Simulation summary

At the PBEsol level, KLiTa<sub>2</sub>O<sub>6</sub> (#146) shows a cell volume V (hexagonal axes) of 369.6 Å³ and a number of formula units Z of 3.
According to PBEsol, Si<sub>6</sub>GeSn<sub>5</sub> (#156) has a cell volume V of 310.9 Å³ and a number of atoms in the cell of 12.
According to HSE06+D3, Ga<sub>2</sub>Te<sub>5</sub> (#12) has a cell volume V (42 atoms) of 1242 Å³ and a volume per atom of 29.56 Å³.
According to SG4, HgBe<sub>2</sub>Te<sub>3</sub> (#44) has a cell volume V of 303.9 Å³ and a number of formula units Z of 2.
At the r²SCAN level, CsCl-type LuCd shows a cell volume V of 48.39 Å³ and a number of atoms in the cell of 2.
At the r2SCAN+rVV10 level, PtSnS4 (P-3m1) shows a cell volume V (Z = 1) of 125.7 Å³ and a volume per atom of 20.95 Å³.
At the PET-OMat-S (machine-learned potential) level, ZnCd<sub>3</sub>SSe<sub>2</sub>Te (#8) shows a cell volume V of 458.7 Å³ and a number of formula units Z of 2.
At the mBEEF level, K<sub>3</sub>Lu<sub>3</sub>Se<sub>2</sub>S<sub>4</sub> (#12) shows a cell volume V (Z = 2) of 626.7 Å³ and a volume per atom of 26.11 Å³.
At the r²SCAN level, PON (I212121) shows a cell volume V (Z = 4) of 149.0 Å³.
At the MACE-MPA-0 (machine-learned potential) level, alpha-LiNbWO<sub>6</sub> shows a cell volume V of 216.3 Å³ and a number of atoms in the cell of 18.
According to r2SCAN+rVV10, Zn<sub>2</sub>PoO<sub>3</sub>Cl<sub>2</sub> (#11) has a cell volume V (16 atoms) of 271.4 Å³.
According to PBE, Ba2ZnBi2 (Ibam) has a cell volume V (20 atoms) of 771.0 Å³ and a volume per atom of 38.55 Å³.
At the r²SCAN level, La<sub>2</sub>Rh<sub>4</sub>FeSb<sub>3</sub> (#115) shows a cell volume V of 208.0 Å³, a number of formula units Z of 1 and a volume per atom of 20.80 Å³.
According to r2SCAN+rVV10, CsLaS2 (R-3m) has a cell volume V (hexagonal axes) of 387.5 Å³ and a number of atoms in the cell of 12.
According to r2SCAN+U, HgCrF<sub>6</sub> (#148) has a cell volume V (hexagonal axes) of 324.7 Å³ and a number of atoms in the cell of 24.
According to optB88-vdW, BiTeF (#186) has a cell volume V of 167.0 Å³ and a number of formula units Z of 2.